Computed values

beta-Se2Br2 / r2SCAN+D4 / magnetic moment per formula unit: 0.00 μB
InGa3Sb4 (indium gallium antimonide) in Pmn21, No. 31 / HSE06 hybrid DFT / magnetic moment per formula unit: 0.00 μB
Mn2FeN3 in Cmcm / r2SCAN meta-GGA / total spin moment: 0.00 μB/formula unit
BaPr2NiO5 (barium praseodymium nickel oxide) in Immm, No. 71 / r2SCAN+U (remark: 4f moments left out) / net moment: 0.00 μB/formula unit
Mn3Cr3O8 in C2/m / r2SCAN+U / net magnetisation per formula unit: 3.00 μ_B
intermetallic V3Mn3Sn2 in P-6m2, No. 187 / GGA-PBE (remark: another spin order may be lower) / total spin moment per formula unit: 3.58 μB
U2BeB in Cm / GGA-PBE / magnetic moment: 0.00 μB per formula unit
Li2RuF6 in P42/mnm / r2SCAN+rVV10 / total spin moment per formula unit: 0.00 μB
Ag16Si7CS24 in P1, No. 1 / r2SCANh / magnetic moment per formula unit: 0.00 μB
Gd24BiGa7O48 (gadolinium bismuth gallium oxide) in Cm, No. 8 / r2SCAN meta-GGA (remark: the magnetic order is undecided) / net moment per formula unit: 0.00 μB
intermetallic Ta2OsAu in P4/nmm, No. 129 / r2SCAN meta-GGA / net magnetisation per formula unit: 0.00 μ_B
Ba2NiRuTe6 (barium nickel ruthenium telluride) in P21212, No. 18 / r2SCAN meta-GGA / magnetic moment: 0.00 μB/formula unit
Cd2SnSe4 in I-4 / r2SCAN+rVV10 / total spin moment: 0.00 μB/formula unit
B2 MnPt / r2SCAN+rVV10 (remark: not the ground state) / magnetic moment: 4.68 μB/formula unit
Mn2As in P4/nmm / GGA-PBEsol (remark: other calculations of this phase find no net moment) / total spin moment per formula unit: 4.87 μB
Cr2GeO6 in P42/mnm, No. 136 / r2SCAN meta-GGA / total magnetic moment: 4.00 μB/formula unit
intermetallic Th10Pt8Sn5 in I4/mcm, No. 140 / r2SCAN meta-GGA / net magnetic moment: 0.00 μB per formula unit
Ba2Y2O5 in C2/m / r2SCAN meta-GGA / net magnetic moment: 0.00 μB per formula unit
Na4CdOF4 in P4/mmm, No. 123 / r2SCAN meta-GGA / net moment: 0.00 μB/formula unit
intermetallic Cs2SrPb in Fm-3m, No. 225 / r2SCAN+rVV10 / total magnetic moment per formula unit: 0.00 μB
intermetallic ErMg3 in Fm-3m, No. 225 / r2SCAN meta-GGA (remark: 4f moments left out) / total magnetic moment per formula unit: 0.00 μB
intermetallic CaIrSn3 in P3121, No. 152 / GGA-PBE / total magnetic moment: 0.00 μB/formula unit
SrSb2 (strontium antimonide) in P21/m, No. 11 / r2SCAN+rVV10 / total spin moment per formula unit: 0.00 μB
ZrFePo in F-43m, No. 216 / r2SCAN meta-GGA / magnetic moment: 0.00 μB/formula unit
Sr3Nb5O15 in C2/m / r2SCAN meta-GGA / net magnetic moment: 0.00 μB/formula unit
NaLi2BiCl6 in R-3 / r2SCAN+rVV10 / magnetic moment per formula unit: 0.00 μB
RbCaVI2Cl4 in C2 / HSE06 hybrid DFT (remark: another spin order may be lower) / magnetic moment per formula unit: 2.00 μB
SrMn2As2O8 in R-3, No. 148 / r2SCAN meta-GGA / magnetic moment per formula unit: 0.00 μB
Li3AlCl6 (lithium aluminum chloride) in R3, No. 146 / HSE06 hybrid DFT / total spin moment per formula unit: 0.00 μB
Zr4Mn3Fe3CoRu in P3m1, No. 156 / r2SCAN meta-GGA (remark: the magnetic order is undecided) / net magnetic moment: 0.00 μB per formula unit
Sr2TiNbO6 in C2/m / r2SCAN+U / magnetic moment per formula unit: 0.47 μB
FeCo3P4 (iron cobalt phosphide) in Pmc21, No. 26 / r2SCAN meta-GGA / total magnetic moment: 0.34 μB per formula unit